Experiment gives TlTe (I4/mcm) a density of 8.42 g/cm³ (tetragonal). r2SCAN+rVV10 gives the thallium telluride TlTe [I4/mcm] a shear modulus of 15.2 GPa, a modulus of elasticity in tension of 39.6 GPa, a Poisson coefficient of 0.30, a ρ$_{calc}$ of 8.46 g/cm³, a K of 33.0 GPa and a universal elastic anisotropy index of 0.76.
r2SCAN+rVV10 predicts that K$_{2}$SnHCl$_{5}$ [Cmc2$_{1}$] has an energy above hull (E$_{hull}$) of 64 meV/atom, a cohesive energy of 3.13 eV per atom, a ρ$_{calc}$ of 2.68 g/cm³ and a formation energy with SOC of -1.548 eV per atom.
r2SCAN gives Cu8Au2Ge [C2/m] an unscreened Drude plasma energy of 5.83 eV, a lowest of the three principal unscreened plasma energies of 5.11 eV, a −ε$_{1}$/ε$_{2}$ at 633 nm of 0.87, a solar absorptance α$_{s}$ (opaque) of 26 %, a visible light transmission (VLT) through a 10 nm film of 29 % and a width of the hyperbolic frequency range of 0.00 eV.
HSE06+SOC predicts that holes in C10H16O10Zn [P-1] (remark: The holes are so heavy that they may hop rather than move in bands, which the calculation assumes) has a max. power factor/τ (T = 300 K) of 4.8 ×10¹⁰ W/(m K² s), a max. power factor/τ (T = 600 K) of 6.2 ×10¹⁰ W/(m K² s) and a max. power factor/τ (T = 900 K) of 5.7 ×10¹⁰ W/(m K² s).
Experimentally, Ti2S3 (hexagonal) has a density of 3.71 g/cm³ (theoretical density). r2SCAN predicts that the titanium sulfide Ti$_{2}$S$_{3}$ [P$\bar{3}$1c] has a shear modulus of 62.6 GPa, a modulus of elasticity in tension of 151 GPa, a Poisson coefficient of 0.20, a ρ$_{calc}$ of 3.60 g/cm³, a K of 85.2 GPa and a universal elastic anisotropy index of 0.10.
r2SCAN predicts that Y$_{2}$FeSn$_{6}$ intermetallic [Cmmm] has an enthalpy of formation of -0.4 eV per atom.
HSE06 predicts that the strontium indium plutonium chloride SrInPuCl$_{6}$ [P$\bar{3}$1c] has a calculated band gap of 3.2 eV.
r2SCAN predicts that Ba$_{4}$Cu intermetallic [Pm$\bar{3}$m] has a number of electrons in occupied 5p states per Ba atom of 6.0, an occupied Ba 5p band center relative to the Fermi level of -14.71 eV, a number of electrons in occupied 3d states per Cu atom of 9.9 and an occupied Cu 3d band center relative to the Fermi level of -3.01 eV.
r2SCAN+rVV10 gives AlNbCl8 [Cmcm] an atomic volume of 27 Å³ per atom.
BEEF-vdW predicts that CrPSe4 [C2/m] (remark: doubtful: it includes the strain energy of another functional's geometry) has an enthalpy of formation of -0.2 eV per atom.
r2SCAN predicts that the copper rhodium oxide Cu$_{3}$RhO$_{6}$ [R3] has a zz component of the Rh electric-field-gradient tensor in its principal axis system of -2.99 ×10²¹ V/m² and a (V$_{xx}$ − V$_{yy}$)/V$_{zz}$ at the Rh site of 0.00.
r2SCAN predicts that Ni$_{4}$Pd$_{2}$Pt intermetallic [Cmmm] has an imaginary part of the interband dielectric function at 3 eV of 11 and an imaginary part of the interband dielectric function at 5 eV of 5.6.
r2SCAN gives enargite-type Cu$_{3}$PSe$_{4}$ (temperature: 300 K) an ω at 50% κ$_{ph}$ accumulation (100 nm grains) of 39 cm-1 and an ω at 90% κ$_{ph}$ accumulation (100 nm grains) of 91 cm-1.
r2SCAN gives Y$_{3}$ONSe$_{2}$ [C2/m] a d$_{NN}$(Y–N) of 2.16 Å, a d$_{NN}$(Y–O) of 2.27 Å and a d$_{NN}$(Y–Se) of 2.84 Å.
r2SCAN gives Sr$_{2}$Ca$_{6}$Ir intermetallic [Fm$\bar{3}$m] a real part ε$_{1}$ of the complex permittivity for 633 nm light of -5.6 and an ε$_{2}$ at 633 nm of 6.0.
r2SCAN shifted to the HSE06 gap gives Na$_{3}$Y(PO$_{4}$)$_{2}$ [C2/m] an E$_{onset}$ (direct absorption, α = 1/μm) of 7.27 eV, a calculated E$_{onset}$ − E$_{g}$ of 0.57 eV, an E$_{onset}$ (direct absorption, α = 10/μm) of 7.90 eV, an α$_{direct}$ at λ = 589 nm of 0.00 per μm and an ideal PCE at 0.5 μm absorber thickness (direct transitions only) of 0.0 %.
HSE06 gives Y on Ta's site in B-Ta2O5 [C2/c] (remark: further charges may be stable) a (0/−1) charge transition level above the VBM of 1.10 eV, a (0/−1) charge transition level below the CBM of 3.61 eV, a (−1/−2) charge transition level above the VBM of 1.19 eV and a (−1/−2) charge transition level below the CBM of 3.51 eV.
r2SCAN gives Ag$_{2}$SbAsSe$_{4}$ [Imma] a spectral reflectance R(λ) at 450 nm of 67 %, a spectral reflectance R(λ) at 550 nm of 62 %, a spectral reflectance R(λ) at 633 nm of 63 % and a spectral reflectance R(λ) at 650 nm of 62 %.
r2SCAN predicts that Ag$_{5}$Ga$_{4}$ intermetallic [I4/mmm] has an unscreened Drude plasma energy of 7.66 eV, a lowest of the three principal unscreened plasma energies of 7.20 eV, a ħω of the lowest plasmon of 11.28 eV, a −ε$_{1}$/ε$_{2}$ at 633 nm of 1.5, a solar absorptance α$_{s}$ (opaque) of 15 % and a visible light transmission (VLT) through a 10 nm film of 17 %.
r2SCAN gives Y$_{2}$CoIrAl$_{4}$ intermetallic [Amm2] a PDOS(E$_{F}$) of yttrium 4d orbitals per eV per atom of Y of 0.79, a PDOS(E$_{F}$) of cobalt 3d orbitals per eV per atom of Co of 0.99, a PDOS(E$_{F}$) of iridium 5d orbitals per eV per atom of Ir of 0.37 and a PDOS(E$_{F}$) of aluminum 3p orbitals per eV per atom of Al of 0.45.
r2SCAN predicts that BaWTeO$_{5}$F$_{2}$ [P2$_{1}$/c] has an elastic stiffness constant C$_{44}$ of 42.4 GPa, an elastic stiffness constant C$_{55}$ of 21.8 GPa, an elastic stiffness constant C$_{66}$ of 21.2 GPa, an elastic stiffness constant C$_{15}$ of 1.9 GPa, an elastic stiffness constant C$_{25}$ of -0.6 GPa and an elastic stiffness constant C$_{35}$ of -18.2 GPa.
r2SCAN+D3 gives the lithium barium gallium selenide LiBa$_{4}$Ga$_{5}$Se$_{12}$ [P$\bar{4}$2$_{1}$c] a calculated band gap of 2.5 eV.
r2SCAN gives Cu2CdGeTe4 [I-42m] (+1.6% uniaxial strain along [001]) (remark: doubtful: the gap is so narrow that the bands may be crossed or inverted) a calculated band gap of 0.1 eV.
HSE06+SOC predicts that valence-band holes in tin vanadium oxide SnV$_{4}$O$_{12}$ [C2] (remark: The holes are so heavy that they may hop rather than move in bands, which the calculation assumes) has an absolute Seebeck coefficient S(T = 900 K) at doping level N = 1e+18 cm⁻³ of 850 μV/K, an absolute Seebeck coefficient S(T = 900 K) at doping level N = 1e+19 cm⁻³ of 651 μV/K, an absolute Seebeck coefficient S(T = 900 K) at doping level N = 1e+20 cm⁻³ of 453 μV/K and an absolute Seebeck coefficient S(T = 900 K) at doping level N = 1e+21 cm⁻³ of 258 μV/K.